Simulation summary

C2HCl5 (Pnma), at a pressure of 0.5 GPa / HSE06+D3 / longest center-to-vertex distance in the C coordination polyhedron 1.545 Å / volume change -6.846 %